DFT results

Calculations on Hf5SiN8 [#166] with DFT (PBEsol) yield a unit cell volume (hexagonal axes) of 512.5 Å³, a number of atoms in the cell of 42 and a volume per atom of 12.20 Å³.

With r2SCAN+rVV10, we obtain for Ba(NH3)2Se2 [#2] a unit cell volume (11 atoms) of 155.5 Å³.

With r2SCAN0, we obtain for Li2In2SiS6 [#9] a unit cell volume (44 atoms) of 974.2 Å³ and a volume per atom of 22.14 Å³.

With r2SCAN meta-GGA, we obtain for Ra2BaIrO6 [#87] a unit cell volume (100 atoms) of 1700 Å³.